Simulation summary

Crystal & Space group & Functional & Result \\
\hline
rhombohedral Pt4 Si1 Sn1 & R-3m, No. 166 & DFT (r2SCAN) & resistivity–mean free path product along the worst axis 17.0 ×10⁻¹⁶ Ω m² \\
tetragonal Pd9 Y2 Zr1 & P4/mmm, No. 123 & DFT (r2SCAN) & C$_{11}$ 224 GPa; C$_{12}$ 116 GPa; C$_{13}$ 114 GPa; C$_{33}$ 224 GPa; C$_{44}$ 81.0 GPa; C$_{66}$ 83.5 GPa \\
cubic F6 Na2 Pb1 Zn1 & Fm-3m, No. 225 & optB88-vdW & computed energy band gap 3.42 eV \\
tetragonal Fe1 Rh2 Ta1 & P4/mmm, No. 123 & DFT (r2SCAN) & real part of the dielectric function at 633 nm 22; ε″(633 nm) 37 \\